First-principles data

Within r2SCAN+rVV10, ordered Cd0.75Zn0.25Te in P-43m is found to have a S_vib(50 K) of 19.2 J/(mol K), a S_vib(100 K) of 42.0 J/(mol K), a S_vib(200 K) of 72.6 J/(mol K), a S_vib(298 K) of 91.8 J/(mol K), a S_vib(600 K) of 126.2 J/(mol K) and a S_vib(1000 K) of 151.4 J/(mol K).

AuLa3O6 in P2/m was studied in DFT-r2SCAN, where its S_vib(50 K) equals 23 J/(mol K), its S_vib(100 K) equals 74 J/(mol K), its S_vib(200 K) equals 172 J/(mol K), its S_vib(298 K) equals 249 J/(mol K), its S_vib(600 K) equals 406 J/(mol K) and its S_vib(1000 K) equals 530 J/(mol K).